DFT results

NaMgNpBr6 [P-31c]
functional: r2SCAN+rVV10
hole mass (in the ab plane): 24 m_e

PuHCl3 [P-1]
functional: r2SCAN+rVV10
hole mass (at 4° from [1−10]): 23 m_e

BaSi7N10 [Pc]
functional: r2SCAN
hole mass (at 4° from a): 1.6 m_e
hole mass (along b): 2.2 m_e
hole mass (at 4° from the normal to the ab plane): 19 m_e

Sr2MnTiO6 [P4/mmm]
functional: r2SCAN+U
hole mass (in the ab plane): 1.4 m_e
hole mass (along c): 4.3 m_e

Na4GeS4 [P-42_1c]
functional: r2SCAN
hole mass (in the ab plane): 1.4 m_e
hole mass (along c): 2.2 m_e

Cs2VIBr5 [I4mm]
functional: r2SCAN+U+rVV10
hole mass (in the ab plane): 1.6 m_e
hole mass (along c): 0.82 m_e

C6H6BrCuNO4 [P2_1/c]
functional: r2SCAN+rVV10
hole mass (at 13° from a): 9.3 m_e
hole mass (along b): 15 m_e
hole mass (at 13° from the normal to the ab plane): 22 m_e

Hf2ON2 [P1]
functional: r2SCAN
hole mass (at 10° from [101]): 1.3 m_e
hole mass (at 19° from the normal to the ac plane): 2.3 m_e
hole mass (at 16° from [10−1]): 3.7 m_e

Pr2GeI2 [P-3m1]
functional: r2SCAN+rVV10
hole mass (in the ab plane): 0.79 m_e
hole mass (along c): 7.5 m_e

Rb3ErSc2Se6 [C2/m]
functional: r2SCAN+rVV10
hole mass (along a): 0.46 m_e
hole mass (along b): 0.46 m_e
hole mass (normal to the ab plane): 3.9 m_e

C8H16N4S2 [C2/c]
functional: r2SCAN+rVV10
hole mass (along [10−1]): 1.5 m_e
hole mass (along b): 24 m_e
hole mass (at 17° from [101]): 42 m_e

Na3Sc3SnO8 [R-3m]
functional: r2SCAN
hole mass (in the ab plane): 3.1 m_e
hole mass (along c): 7.0 m_e

C7H12O4 [C2]
functional: r2SCAN+rVV10
hole mass (along b): 3.8 m_e
hole mass (at 7° from the normal to the ab plane): 6.1 m_e
hole mass (at 7° from a): 25 m_e

Cs2TiS3 [Cmcm]
functional: r2SCAN+rVV10
hole mass (along c): 0.31 m_e
hole mass (along b): 8.2 m_e

LiAgFeBr5 [C2/c]
functional: r2SCAN+U+rVV10
hole mass (at 5° from [101]): 1.9 m_e
hole mass (along b): 8.1 m_e
hole mass (at 2° from [10−1]): 9.8 m_e

CsSrBiBr6 [P312]
functional: r2SCAN+rVV10
hole mass (in the ab plane): 10 m_e
hole mass (along c): 9.4 m_e